When conduction-band electrons in NbLi$_{5}$O$_{5}$ [C2/c, monoclinic] is calculated with r2SCAN + spin-orbit coupling, the maximum power factor per unit relaxation time (PF/τ) at 300 K is 3.4 ×10¹⁰ W/(m K² s), the maximum power factor per unit relaxation time (PF/τ) at 600 K is 8.9 ×10¹⁰ W/(m K² s) and the maximum power factor per unit relaxation time (PF/τ) at 900 K is 14 ×10¹⁰ W/(m K² s).